Computed values

According to BEEF-vdW, orthorhombic dinickel silicide has a unit cell volume (Z = 4) of 133.9 Å³ and a volume per atom of 11.16 Å³.

At the r2SCAN level, Ti2MnPdSb2 (space group R3m) shows a cell volume (hexagonal axes) of 346.1 Å³ and a number of formula units Z of 3.

According to PBEsol, ordered Ba0.5Sr0.5F2 (space group P4/nmm) has a unit-cell volume of 210.8 Å³, a number of atoms in the cell of 12 and a volume per atom of 17.57 Å³.

According to PET-OMat-S (machine-learned potential), Y2GaN3 (space group I4/mmm) has a cell volume of 162.5 Å³, a number of atoms in the cell of 12 and a volume per atom of 13.54 Å³.

According to r2SCAN, Sc6MnZnN2 (space group R32) has a volume of the conventional unit cell (hexagonal axes, 30 atoms) of 517.2 Å³.

According to rSCAN, TiSiC2 (space group P-4m2) has a cell volume V (Z = 1) of 46.83 Å³ and a volume per atom of 11.71 Å³.

At the r2SCAN+rVV10 level, Ag2AuS2 (space group I4/mmm) shows a cell volume (Z = 2) of 201.8 Å³.

At the PBEsol level, La4NP2Sb (space group Cmcm) shows a volume of the unit cell (32 atoms) of 882.3 Å³ and a volume per atom of 27.57 Å³.

According to vdW-DF-cx, BZrN2Cl (space group I-4m2) has a unit cell volume of 136.7 Å³ and a number of formula units Z of 2.

According to N12, AgV4GaC2 (space group P-6m2) has a cell volume (8 atoms) of 95.04 Å³.

According to r2SCAN, Mo3Si4 (space group I4/mmm) has a unit cell volume of 191.5 Å³ and a number of atoms in the cell of 14.

At the HSE06 level, Sr2Be2O3Te (space group P-6) shows a conventional cell volume of 153.1 Å³, a number of atoms in the cell of 8 and a volume per atom of 19.14 Å³.